ScSe (space group P63/mmc) by LDA => volume of the unit cell (Z = 2) 76.99 Å³
V6Fe4Mg3O24 (space group P-1) by r2SCAN+U => volume of the unit cell 461.4 Å³, number of formula units Z 1
SrWF6 (space group P312) by vdW-DF-cx => volume of the unit cell 133.0 Å³, number of atoms in the cell 8, volume per atom 16.63 Å³
LiNO3 (space group R-3c) by MACE-MPA-0+D3(BJ) (machine-learned potential) => volume of the unit cell (hexagonal axes) 298.7 Å³, number of formula units Z 6, volume per atom 9.956 Å³
zinc-blende beryllium polonide by r2SCAN => volume of the unit cell (8 atoms) 202.2 Å³
NbTi5HfSc (space group Amm2) by PBEsol => volume of the unit cell (Z = 2) 289.0 Å³
Ti2KCP (space group P4mm) by PET-MAD-S 1.6 (machine-learned potential) => volume of the unit cell 110.2 Å³, number of formula units Z 1, volume per atom 22.05 Å³
2H-silver aluminate by PBEsol => volume of the unit cell (Z = 2) 87.91 Å³, volume per atom 10.99 Å³
B5Al3PSb7 (space group Pmm2) by PET-OMAD-S (machine-learned potential) => volume of the unit cell (Z = 1) 330.4 Å³, volume per atom 20.65 Å³
InAlBi2 (space group Pna21) by r2SCAN+rVV10 => volume of the unit cell (16 atoms) 554.6 Å³, volume per atom 34.66 Å³
YCd4SbO4 (space group P4/mmm) by PET-OMat-S (machine-learned potential) => volume of the unit cell (10 atoms) 185.3 Å³, volume per atom 18.53 Å³
Ru3TaY2 (space group Cmmm) by r2SCAN => volume of the unit cell (24 atoms) 435.8 Å³
GaY3O6 (space group R3) by SevenNet-0 (machine-learned potential) => volume of the unit cell (hexagonal axes) 406.8 Å³, number of atoms in the cell 30, volume per atom 13.56 Å³
Ge2Sc (space group Fmmm) by PBEsol => volume of the unit cell (12 atoms) 216.6 Å³, volume per atom 18.05 Å³
Zn2TiGe (space group P4/mmm) by r2SCAN => volume of the unit cell 58.76 Å³, number of atoms in the cell 4
Li4O (space group R-3m) by r2SCAN => volume of the unit cell (hexagonal axes, 15 atoms) 175.3 Å³, volume per atom 11.69 Å³
CoSr3O6 (space group C2/m) by SevenNet-0 (machine-learned potential) => volume of the unit cell (20 atoms) 285.2 Å³
InBi3Se6 (space group R3m) by optB88-vdW => volume of the unit cell (hexagonal axes) 876.8 Å³, number of atoms in the cell 30, volume per atom 29.23 Å³
Sr3Zn4Ge4 (space group Immm) by r2SCAN => volume of the unit cell 471.9 Å³, number of atoms in the cell 22
Zr5VRu4 (space group P4/mmm) by r2SCAN (remark: not the ground state; doubtful) => volume of the unit cell 174.8 Å³, number of atoms in the cell 10
Zn2CdMgO4 (space group Pmm2) by MACE-MPA-0 (machine-learned potential) => volume of the unit cell 106.7 Å³, number of formula units Z 1
WHf2Si2 (space group P4/mbm) by r2SCAN => volume of the unit cell 165.0 Å³, number of atoms in the cell 10, volume per atom 16.50 Å³
Cd4SSe2Te (space group Pmmm) by MACE-MPA-0 (machine-learned potential) => volume of the unit cell 194.1 Å³, number of formula units Z 1, volume per atom 24.27 Å³
Sc2Ge2TeF13 (space group P-1) by r2SCAN+rVV10 => volume of the unit cell (36 atoms) 547.2 Å³
Pb5Si4C3 (space group Pm) by r2SCAN => volume of the unit cell (Z = 1) 277.6 Å³, volume per atom 23.14 Å³
In4Fe5Mn (space group P4/mmm) by PET-OMat-S (machine-learned potential) => volume of the unit cell (Z = 1) 154.0 Å³
Bi2SSeTe (space group R3m) by PET-OMAD-S+D3(BJ) (machine-learned potential) => volume of the unit cell (hexagonal axes) 409.6 Å³, number of formula units Z 3, volume per atom 27.30 Å³
Bi4AgLi3Se8 (space group R-3m) by r2SCAN+rVV10 => volume of the unit cell (hexagonal axes, 48 atoms) 1160 Å³, volume per atom 24.17 Å³
OsCs3O4 (space group I4/mmm) by r2SCAN => volume of the unit cell (16 atoms) 370.8 Å³
stannite copper manganese tin selenide by r2SCAN => volume of the unit cell (16 atoms) 379.0 Å³, volume per atom 23.69 Å³
Zr2Sc2SeS5 (space group Pm) by HSE06 => volume of the unit cell 221.9 Å³, number of formula units Z 1, volume per atom 22.19 Å³
Mn4O3 (space group P-42m) by r2SCAN => volume of the unit cell 90.09 Å³, number of atoms in the cell 7